First-principles data

| crystal | symmetry | case | method | remark | result |
|---|---|---|---|---|---|
| C12H2AgBr2N4 | P-1 | - | HSE06 with spin–orbit coupling | - | undoped Seebeck coefficient with scattering by density of states (300 K) -112 μV/K; undoped Seebeck coefficient with scattering by density of states (600 K) 12 μV/K; undoped Seebeck coefficient with scattering by density of states (900 K) 47 μV/K |
| lanthanum indium antimonide La6InSb | No. 123 | - | r²SCAN | - | elastic constant (C11) 62.3 GPa; elastic constant (C12) 31.7 GPa; elastic constant (C13) 31.4 GPa; elastic constant (C33) 65.7 GPa; elastic constant (C44) 30.3 GPa; elastic constant (C66) 27.0 GPa |
| silver magnesium tin selenide Ag2MgSnSe4 | No. 7 | temperature: 300 | r²SCAN | - | lattice thermal conductivity in its best direction at 300 K by the Boltzmann equation in r2SCAN 0.57 W/(m K); mean lattice thermal conductivity with one isotope of each element at 300 K by the Boltzmann equation in r2SCAN 0.51 W/(m K); share of the heat-carrying phonons' scattering that is by four-phonon collisions at 300 K by the Boltzmann equation in r2SCAN 33.1 %; free path beyond which half of the heat is carried at 300 K by the Boltzmann equation in r2SCAN 24.2 nm; lattice thermal conductivity along a at 300 K by the Boltzmann equation in r2SCAN 0.52 W/(m K); lattice thermal conductivity along b at 300 K by the Boltzmann equation in r2SCAN 0.45 W/(m K) |
| barium zinc sulfide Ba2ZnS3 | No. 62 | - | r2SCAN+rVV10 | - | nearest neighbours (Zn–S) 2.33 Å; nearest neighbours (Ba–S) 3.08 Å |
| manganese rhodium vanadium selenide MnRhVSe4 | No. 1 | - | r²SCAN | - | electron density of states mass 1.6 m_e; effective density of conduction states at 300 K 4.9e+19 per cm³; distance to the next conduction band of its spin 0.11 eV; hole mass 2.1 m_e; hole density of states mass 3.6 m_e; effective density of valence states at 300 K 1.7e+20 per cm³ |
| intermetallic Mg3Ni2In7 | No. 65 | - | r²SCAN | - | resistivity times mean free path along worst axis 13.4 ×10⁻¹⁶ Ω m² |
| silver mercury indium telluride AgHg2InTe4 | No. 121 | - | LDA | - | elastic constant C44 21.64 GPa; highest zone-centre vibration of the computed cell 167.3 cm⁻¹; Poisson's ratio (Hill average) 0.357; longitudinal speed of sound in a polycrystal 3.092 km/s; transverse speed of sound in a polycrystal 1.459 km/s; elastic Debye temperature 152.1 K |
| intermetallic Hf3MnPd12 | No. 123 | +1.5% shear strain between [001] and [110] | r²SCAN | doubtful: the result may have an error that comes from the set-up or the analysis | largest spin moment on one atom 4.361 μB |
| intermetallic HfNiCuIn | No. 216 | - | r²SCAN | - | permittivity at 633 nm (ε1) -1.2; permittivity at 633 nm (ε2) 14 |
| intermetallic Ag8Ni | No. 139 | +3% biaxial strain in the (001) plane | HSE06 | - | energy relative to the unstrained cell 5.239 meV/atom; mean in-plane stress, positive in tension 1.698 GPa |
| yttrium aluminum carbide Y3AlC3 | No. 51 | (101)-oriented surface, C termination above C and, on the other side, Y termination above Al | r2SCAN+rVV10 | - | mean surface energy 1.48 J/m²; mean tensile surface stress averaged over directions 0.0 N/m |
| strontium calcium zinc phosphide SrCaZnP2 | No. 36 | vacant Sr site, in the growth that favours it most | r2SCAN with HSE06 band edges | - | formation energy with Fermi level in mid gap 2.27 eV |
| cesium gold chloride CsAuCl4 | No. 15 | conduction electrons | r2SCAN with spin–orbit coupling | - | Seebeck coefficient at 900 K (doping 1e+18 per cm³) -765 μV/K; Seebeck coefficient at 900 K (doping 1e+19 per cm³) -567 μV/K; Seebeck coefficient at 900 K (doping 1e+20 per cm³) -368 μV/K; Seebeck coefficient at 900 K (doping 1e+21 per cm³) -166 μV/K |
| RhZn2Ga | P63/mmc | - | r²SCAN | - | interband ε2 (0.5 eV) 50; interband ε2 (0.75 eV) 38; interband ε2 (1 eV) 19; interband ε2 (1.25 eV) 11; interband ε2 (1.5 eV) 9.3; interband ε2 (2 eV) 9.7 |
| Cl2 F1 La1 | No. 15 | - | r²SCAN | - | electron mass (at 3° from a) 16 m_e; electron mass (along b) 29 m_e |
| Cr1 Ga2 O8 Te1 | No. 65 | -2.4% biaxial strain in the (001) plane | PBEsol | - | volume 9.9 Å³ per atom |